Computed values

r²SCAN run on Sc6C2O2N (P-3m1, trigonal) finished: conventional cell volume (11 atoms) = 144.5 Å³
r²SCAN run on Ti-Nb-Al compound Ti3NbAl2 (P-3m1, trigonal) finished: unit cell volume = 99.36 Å³, number of formula units Z = 1
r²SCAN run on Zr6Ti7B16 (zirconium titanium boride) (P-3m1, trigonal) finished: cell volume (Z = 1) = 323.9 Å³
r²SCAN run on Lu4Zr3O12 (lutetium zirconium oxide) (P-1, triclinic) finished: cell volume V = 242.1 Å³, number of atoms in the cell = 19
GGA-PBEsol run on MgZn2Se3 (magnesium zinc selenide) (P3m1, trigonal) finished: cell volume = 141.5 Å³, number of atoms in the cell = 6
GGA-PBE run on Zn2SnSiO6 (R3, rhombohedral) finished: unit-cell volume (hexagonal axes) = 317.9 Å³, number of atoms in the cell = 30
r²SCAN run on TlYI4 (thallium yttrium iodide) (P4/mmm, tetragonal) finished: volume of the unit cell = 250.9 Å³, number of formula units Z = 1
GGA-PBE run on LiNiOS (R3m, rhombohedral) finished: cell volume (hexagonal axes) = 139.5 Å³, number of formula units Z = 3, volume per atom = 11.62 Å³
BEEF-vdW run on Cs2TiBr4I2 (Immm, orthorhombic) finished: cell volume V (Z = 2) = 754.5 Å³, volume per atom = 41.92 Å³
HSE06+D3(BJ) run on Pt3S2Se2Te2 (P3m1, trigonal) (remark: doubtful: it relaxed to a cell whose proportions differ from the given one's by over 8%) finished: unit cell volume = 174.2 Å³, number of atoms in the cell = 9
GGA-PBE run on Mn-Fe-Ni compound Mn2FeNi (P4/mmm, tetragonal) finished: unit-cell volume = 94.84 Å³, number of atoms in the cell = 8
rigid-ion Morse (force field) run on Ba2ZrSnO6 (barium zirconium tin oxide) (P4/mmm, tetragonal) finished: unit-cell volume = 144.1 Å³, number of atoms in the cell = 10, volume per atom = 14.41 Å³
r2SCAN+rVV10 run on Ba3SrRh4Co4Sn8 (I4mm) finished: unit-cell volume = 868.8 Å³, number of formula units Z = 2
GGA-PBE run on GeSi2O6 (C222, orthorhombic) finished: unit cell volume = 267.3 Å³, number of formula units Z = 2
GGA-PBEsol run on Ca-Au compound Ca5Au2 (C2/c, monoclinic) finished: cell volume (Z = 4) = 854.2 Å³
SCAN run on CsCl-type MgAg finished: unit-cell volume (2 atoms) = 35.34 Å³